[r2SCAN] MgZr2Pt9 (P4/mmm): incompressibility = 227 GPa
[r2SCAN] GeTa2O6 (Cc): largest squared electromechanical coupling factor for thickness-shear vibration = 3.0 %, largest effective e31 of a substrate-clamped film = 0.57 C/m², highest figure of merit for piezoelectric energy harvesting = 1.4 GPa
[r²SCAN+rVV10] orthorhombic NiSi(111) on rhombohedral CaGa2As2(10-14) (remark: this method failed a lab check: work of separation): interface separation energy = 1.73 J/m²
[DD-RSH-CAM] Sc2S3 (C2/m), interstitial S (remark: further charges may be stable): ε(2+/0) − Ev = 0.44 eV, Ec − ε(2+/0) = 1.85 eV
[r2SCAN] Au5Sn (P-1): imaginary dielectric function ε2 (interband only) at 0.5 eV = 70, imaginary dielectric function ε2 (interband only) at 0.75 eV = 58, imaginary dielectric function ε2 (interband only) at 1 eV = 46, imaginary dielectric function ε2 (interband only) at 1.25 eV = 30, imaginary dielectric function ε2 (interband only) at 1.5 eV = 22, imaginary dielectric function ε2 (interband only) at 2 eV = 12
[r2SCAN] Ir2In9 (P21/c): calculated band gap including spin-orbit coupling = 0.00 eV
[r2SCAN] CeScSi-type TbTiGe: volume-specific absorption cross-section σ_abs/V of a small sphere in H₂O (400–700 nm) = 15 μm²/μm³, volume-specific absorption cross-section σ_abs/V of a small sphere in H₂O (700–1350 nm) = 5.4 μm²/μm³
[r2SCAN] amorphous Co44Fe20Si19B17 (remark: a learned potential made the glass): mass density = 7.24 g cm⁻³
[HSE06] FrRbO2 (C2/c): calculated lowest direct bandgap = 3.02 eV, calculated band gap including spin-orbit coupling = 2.99 eV, calculated smallest same-k valence-to-conduction gap with SOC = 2.99 eV
[AM05] CdMg2ZnS4 (P3m1) (remark: without LO-TO splitting): highest phonon wavenumber at q = 0 (without LO–TO splitting) = 380 cm⁻¹
[r²SCAN+rVV10] PtTe8 (Fmmm), (001) surface: surface energy σ = 0.23 J/m²
[r2SCAN] Si (Imma): hole effective mass in the heaviest direction = 0.49 mₑ, energy separation to the next band at the valence band maximum = 0.13 eV, minimum VB1–VB2 splitting over states near the VBM = 0.06 eV, splitting between the spin-up and spin-down valence band maxima = 0.00 eV [experiment: Si (phase not stated): hole mass = 0.16 m_e (lowest hole mass)]
[rev-vdW-DF2] V3Te2Se4 (Cm), -1% [010] uniaxial strain: calculated electronic band gap = 0.00 eV
[r2SCAN] ScTaRu2 (P4/mmm): shortest Ta–Ru distance = 2.71 Å, shortest Sc–Ru distance = 2.80 Å
[r2SCAN] RbZn(HSeO3)2Br (P2/c): average self-force constant of Rb = 33 N/m, average self-force constant of Zn = 132 N/m, average self-force constant of H = 221 N/m, average self-force constant of Se = 549 N/m, average self-force constant of Br = 50 N/m, average self-force constant of O = 277 N/m
[r²SCAN shifted to the HSE06 gap with spin–orbit coupling] CuI (P3m1): refractive index at 589 nm (E ⊥ c) = 2.41, nc(589 nm) = 2.49 [experiment: CuI (F-43m): refractive index = 2.346 (at 589 nm, 298 K); CuI (phase not stated): refractive index = 2.346 (at 589 nm, cubic form)]
[r²SCAN+rVV10] AgAuAl2Te4 (I-4): average electron effective mass = 0.12 mₑ
[a learned potential] a-Si0.67Y0.26Ti0.07Ox: mass density = 3.026 g cm⁻³, atom density = 69.563 atoms/nm³, average cation CN = 4.663
[r2SCAN] low-BaSi2O5: electron Fröhlich coupling constant = 3.48, electron-polaron binding energy Eb = 159 meV, electron effective mass including polaronic renormalisation = 1.1 mₑ, effective longitudinal optical phonon frequency = 43 meV
[r2SCAN] Li6PuO6 (R-3m): shortest Li–O distance = 1.94 Å, shortest Pu–O distance = 2.07 Å
[r2SCAN] Y5Al2Bi (I4/mcm): size of the Bi NMR quadrupolar coupling CQ = 191 MHz, frequency of the uppermost Bi NQR line = 31.8 MHz
[r²SCAN+rVV10] ScBr2Cl (C2/m): phononic thermal conductivity κph parallel to the crystallographic a axis at 300 K from the BTE at the r2SCAN level = 2.85 W m-1 K-1, lattice thermal conductivity along the b axis at 300 K (BTE, r2SCAN) = 2.26 W m-1 K-1, lattice thermal conductivity κL in the c direction at 300 K from the phonon BTE with the r2SCAN functional = 0.91 W m-1 K-1, phonon mean free path at which the normalized cumulative κL reaches 0.5 (BTE with r2SCAN, T = 300 K) = 17.4 nm, lattice contribution to the thermal conductivity at 300 K (directional average, single isotope per element, r2SCAN + BTE) = 1.94 W m-1 K-1, τ_4ph⁻¹/τ_tot⁻¹ for heat-carrying modes (r2SCAN-BTE, T = 300 K) = 14.0 %
[HSE06] Cs4Y3NpSe8 (R-3m): calculated electronic band gap = 1.75 eV
[r2SCAN] Pd2CuZn (P4/mmm): colour parameter L* = 81, CIE a* = 1, CIELAB yellow-blue coordinate b* = 5, chroma C* = 6